We ran DFT (r2SCAN) on orthorhombic LiSi2N3 (Cmc2_1) and found that its volumetric mass density is 3.00 g/cm³ and its cohesion energy is 5.54 eV per atom.
We ran DFT (PBEsol) on L12 Mn3Sb (Pm-3m) and found that its minority-spin electron-phonon coupling constant λ is 0.44 and its transport e-ph coupling strength of minority-spin electrons is 0.43.
We ran r2SCAN+rVV10 on non-crystalline Sn0.52Ga0.27In0.11Zn0.1O1.71 (remark: a learned potential made the glass) and found that its specific mass is 6.25 g/cm³.
We ran DFT (r2SCAN) on orthorhombic Mo2Co3Ir3 intermetallic (Amm2) and found that its partial DOS of Mo 4d states at EF per eV and Mo atom is 0.65, its partial DOS of Co 3d states at EF per eV and Co atom is 0.60 and its partial DOS of Ir 5d states at EF per eV and Ir atom is 0.43.
When tetragonal Ge2Cu3ZnO6 (P4mm) (in the Ge2Sn3ZnO6 lattice) is calculated with rVV10 (remark: doubtful), the largest single-site spin moment (m_max) is 0.176 Bohr magnetons.
We ran DFT (r2SCAN) on tetragonal KInCl4 (potassium indium chloride) (I-4) (remark: doubtful) and found that its c lattice constant is 6.024 Å.
We ran DFT (r2SCAN) on the neutral Sc vacancy (V_Sc) in YSAG (yttrium scandium aluminum garnet) (in the scandium-rich limit) and found that its unrelaxed defect formation energy is 16.12 eV.
When CsIn2AcBr6 (R3) is calculated with r2SCAN+rVV10, the convex hull distance ΔE_hull is 102 meV/atom, the cohesion energy is 3.46 eV per atom, the volumetric mass density is 4.47 g/cm³ and the formation energy with SOC is -1.569 eV per atom.
When hexagonal Cs3UF8 (cesium uranium fluoride) (P6_3mc) is calculated with r2SCAN+U, the energy offset ΔE to the next same-spin valence band is 0.00 eV and the magnitude of the VBM offset between spin channels is 0.29 eV.
When a (010) slab of monoclinic CsZnInP2 (cesium zinc indium phosphide) (C2/m) (film thickness 4.2 Å) is calculated with hybrid DFT (HSE06), the average nearest-neighbor distance is 2.569 Å, the separation of the film's two opposite outermost atomic planes is 3.175 Å and the separation of the closest pair of atoms is 2.303 Å.
We ran r2SCAN+U on monoclinic Tl4TiSnO6 (thallium titanium tin oxide) (P2_1/m) and found that its volume per atom is 17 Å^3/atom.
We ran hybrid DFT (HSE06) on a Cd–S defect pair (Cd_In–S_P) in cubic indium phosphide (F-43m) and found that its net spin moment at charge 0 is 0 Bohr magnetons.
When orthorhombic Na3ClI2 (Imm2) is calculated with DFT (PBEsol) (remark: doubtful), the hole effective mass (harmonic mean over directions) is 1.719 m0.
When Fr3CuF6 (P-1) is calculated with DFT (r2SCAN), the Bader partial charge averaged over Fr sites is 0.94 e, the Bader partial charge averaged over Cu sites is 1.74 e and the Bader partial charge averaged over F sites is -0.76 e.
We ran HSE06 with spin–orbit coupling on electrons in the conduction band of rhombohedral ordered CaSe0.5S0.5 (R-3m) and found that its thermopower at 900 K for a doping level of 1e+18 cm⁻³ is -636 μV/K, its thermopower at 900 K for a doping level of 1e+19 cm⁻³ is -438 μV/K, its thermopower at 900 K for a doping level of 1e+20 cm⁻³ is -245 μV/K and its thermopower at 900 K for a doping level of 1e+21 cm⁻³ is -88 μV/K.
When SrMn6O12 (C2/m) is calculated with hybrid DFT (HSE06), the largest unsigned sphere-projected magnetic moment among manganese sites is 3.27 Bohr magnetons.